Computed values

[HSE06+SOC] MgPTe3 (space group C2/m), electrons: S (300 K, doping 1e+18 cm⁻³) = -476 μV/K, S (300 K, doping 1e+19 cm⁻³) = -283 μV/K, S (300 K, doping 1e+20 cm⁻³) = -127 μV/K, S (300 K, doping 1e+21 cm⁻³) = -37 μV/K
[HSE06+SOC] titanite-type CaAlSiO4F, conduction-band electrons: S (300 K, doping 1e+18 cm⁻³) = -398 μV/K, S (300 K, doping 1e+19 cm⁻³) = -208 μV/K, S (300 K, doping 1e+20 cm⁻³) = -66 μV/K
[r2SCAN+SOC] Sn3As2S6 (space group P-3), holes (remark: The undoped crystal's own electrons and holes change the coefficient by 10 μV/K or more up to 10¹⁸ per cm³ at 600 K and up to 10¹⁹ at 900 K, and the second set's often at heavier doping and lower temperature too. Those values hang on the gap, and on giving electrons and holes the same relaxation time. r2SCAN usually makes a gap too narrow. HSE06 gives these bands a gap of 0.76 eV): S (300 K, doping 1e+18 cm⁻³) = 316 μV/K, S (300 K, doping 1e+19 cm⁻³) = 138 μV/K, S (300 K, doping 1e+20 cm⁻³) = 39 μV/K
[HSE06+SOC] KPt2Se3 (space group R-3m, No. 166), hole transport: S (300 K, doping 1e+18 cm⁻³) = 584 μV/K, S (300 K, doping 1e+19 cm⁻³) = 387 μV/K, S (300 K, doping 1e+20 cm⁻³) = 200 μV/K, S (300 K, doping 1e+21 cm⁻³) = 66 μV/K
[HSE06+SOC] Ca2ZnP2 (space group Cmc21), electrons: S (300 K, doping 1e+18 cm⁻³) = -408 μV/K, S (300 K, doping 1e+19 cm⁻³) = -218 μV/K, S (300 K, doping 1e+20 cm⁻³) = -72 μV/K, S (300 K, doping 1e+21 cm⁻³) = -40 μV/K
[HSE06+SOC] Cu2GaBS4 (space group I-4), electrons: S (300 K, doping 1e+18 cm⁻³) = -427 μV/K, S (300 K, doping 1e+19 cm⁻³) = -237 μV/K, S (300 K, doping 1e+20 cm⁻³) = -121 μV/K, S (300 K, doping 1e+21 cm⁻³) = -53 μV/K
[r2SCAN+U+SOC] Ca3CoScO6 (space group R-3c, No. 167), conduction-band electrons (remark: The electrons are so heavy that they may hop rather than move in bands, which the calculation assumes): S (300 K, doping 1e+18 cm⁻³) = -841 μV/K, S (300 K, doping 1e+19 cm⁻³) = -642 μV/K, S (300 K, doping 1e+20 cm⁻³) = -444 μV/K, S (300 K, doping 1e+21 cm⁻³) = -246 μV/K
[r2SCAN+SOC] NH4LiPO3F (space group P21/c), electrons: S (300 K, doping 1e+18 cm⁻³) = -412 μV/K, S (300 K, doping 1e+19 cm⁻³) = -220 μV/K, S (300 K, doping 1e+20 cm⁻³) = -73 μV/K
[HSE06+SOC] BaCuTeF (space group P4/nmm, No. 129), conduction-band electrons: S (300 K, doping 1e+18 cm⁻³) = -378 μV/K, S (300 K, doping 1e+19 cm⁻³) = -190 μV/K, S (300 K, doping 1e+20 cm⁻³) = -57 μV/K
[r2SCAN+SOC] InNbB2O6 (space group Pmn21, No. 31), conduction-band electrons: S (300 K, doping 1e+18 cm⁻³) = -484 μV/K, S (300 K, doping 1e+19 cm⁻³) = -289 μV/K, S (300 K, doping 1e+20 cm⁻³) = -122 μV/K, S (300 K, doping 1e+21 cm⁻³) = -64 μV/K
[HSE06+SOC] Ag2HgSI2 (space group Cmc21, No. 36), hole transport: S (300 K, doping 1e+18 cm⁻³) = 562 μV/K, S (300 K, doping 1e+19 cm⁻³) = 366 μV/K, S (300 K, doping 1e+20 cm⁻³) = 183 μV/K, S (300 K, doping 1e+21 cm⁻³) = 65 μV/K
[r2SCAN+SOC] Ca3AsCl3 (space group Pm-3m, No. 221), hole transport: S (300 K, doping 1e+18 cm⁻³) = 464 μV/K, S (300 K, doping 1e+19 cm⁻³) = 270 μV/K, S (300 K, doping 1e+20 cm⁻³) = 106 μV/K, S (300 K, doping 1e+21 cm⁻³) = 41 μV/K
[r2SCAN+SOC] Te2O3F2 (space group P-1, No. 2), conduction-band electrons: S (300 K, doping 1e+18 cm⁻³) = -564 μV/K, S (300 K, doping 1e+19 cm⁻³) = -368 μV/K, S (300 K, doping 1e+20 cm⁻³) = -187 μV/K, S (300 K, doping 1e+21 cm⁻³) = -67 μV/K
[HSE06+SOC] Hf3SiO8 (space group P-43m), holes (remark: The holes are so heavy that they may hop rather than move in bands, which the calculation assumes): S (300 K, doping 1e+18 cm⁻³) = 854 μV/K, S (300 K, doping 1e+19 cm⁻³) = 655 μV/K, S (300 K, doping 1e+20 cm⁻³) = 457 μV/K, S (300 K, doping 1e+21 cm⁻³) = 260 μV/K
[HSE06+SOC] Ba3SrZn2W2O12 (space group R3m, No. 160), conduction-band electrons: S (300 K, doping 1e+18 cm⁻³) = -665 μV/K, S (300 K, doping 1e+19 cm⁻³) = -467 μV/K, S (300 K, doping 1e+20 cm⁻³) = -273 μV/K, S (300 K, doping 1e+21 cm⁻³) = -104 μV/K
[r2SCAN+SOC] Au3SnP7 (space group P21/m, No. 11), conduction-band electrons (remark: The undoped crystal's own electrons and holes change the coefficient by 10 μV/K or more up to 10¹⁸ per cm³ at 300 K, up to 10¹⁹ at 600 K and up to 10²⁰ at 900 K, and the second set's often at heavier doping and lower temperature too. Those values hang on the gap, and on giving electrons and holes the same relaxation time. r2SCAN usually makes a gap too narrow. HSE06 gives these bands a gap of 0.47 eV): S (300 K, doping 1e+18 cm⁻³) = -168 μV/K, S (300 K, doping 1e+19 cm⁻³) = -214 μV/K, S (300 K, doping 1e+20 cm⁻³) = -66 μV/K, S (300 K, doping 1e+21 cm⁻³) = -35 μV/K
[r2SCAN+SOC] NaLaMgTeO6 (space group P21/m), holes: S (300 K, doping 1e+18 cm⁻³) = 718 μV/K, S (300 K, doping 1e+19 cm⁻³) = 520 μV/K, S (300 K, doping 1e+20 cm⁻³) = 324 μV/K, S (300 K, doping 1e+21 cm⁻³) = 146 μV/K
[r2SCAN+SOC] CsTeF5 (space group Pnma), holes (remark: The holes are so heavy that they may hop rather than move in bands, which the calculation assumes): S (300 K, doping 1e+18 cm⁻³) = 772 μV/K, S (300 K, doping 1e+19 cm⁻³) = 574 μV/K, S (300 K, doping 1e+20 cm⁻³) = 376 μV/K, S (300 K, doping 1e+21 cm⁻³) = 178 μV/K
[HSE06+SOC] Sr3Al3TaSi2O14 (space group P321, No. 150), conduction-band electrons: S (300 K, doping 1e+18 cm⁻³) = -735 μV/K, S (300 K, doping 1e+19 cm⁻³) = -537 μV/K, S (300 K, doping 1e+20 cm⁻³) = -343 μV/K, S (300 K, doping 1e+21 cm⁻³) = -157 μV/K
[HSE06+SOC] rhodium orthophosphate (RhPO4) (space group Imma, No. 74), hole transport: S (300 K, doping 1e+18 cm⁻³) = 680 μV/K, S (300 K, doping 1e+19 cm⁻³) = 482 μV/K, S (300 K, doping 1e+20 cm⁻³) = 285 μV/K, S (300 K, doping 1e+21 cm⁻³) = 102 μV/K
[r2SCAN+SOC] Sn(PO4)F (space group Pnma), electrons: S (300 K, doping 1e+18 cm⁻³) = -401 μV/K, S (300 K, doping 1e+19 cm⁻³) = -211 μV/K, S (300 K, doping 1e+20 cm⁻³) = -68 μV/K
[r2SCAN+SOC] Hf3O3N2 (space group Cmc21, No. 36), conduction-band electrons: S (300 K, doping 1e+18 cm⁻³) = -656 μV/K, S (300 K, doping 1e+19 cm⁻³) = -458 μV/K, S (300 K, doping 1e+20 cm⁻³) = -265 μV/K, S (300 K, doping 1e+21 cm⁻³) = -99 μV/K
[r2SCAN+SOC] HgGeSe (space group Pmn21, No. 31), conduction-band electrons (remark: The undoped crystal's own electrons and holes change the coefficient by 10 μV/K or more up to 10¹⁹ per cm³ at 600 K and up to 10¹⁹ at 900 K, and the second set's often at heavier doping and lower temperature too. Those values hang on the gap, and on giving electrons and holes the same relaxation time. r2SCAN usually makes a gap too narrow. HSE06 gives these bands a gap of 0.45 eV): S (300 K, doping 1e+18 cm⁻³) = -423 μV/K, S (300 K, doping 1e+19 cm⁻³) = -229 μV/K, S (300 K, doping 1e+20 cm⁻³) = -71 μV/K, S (300 K, doping 1e+21 cm⁻³) = -30 μV/K
[HSE06+SOC] CoAuS2 (space group R-3m, No. 166), conduction-band electrons: S (300 K, doping 1e+18 cm⁻³) = -587 μV/K, S (300 K, doping 1e+19 cm⁻³) = -390 μV/K, S (300 K, doping 1e+20 cm⁻³) = -200 μV/K, S (300 K, doping 1e+21 cm⁻³) = -77 μV/K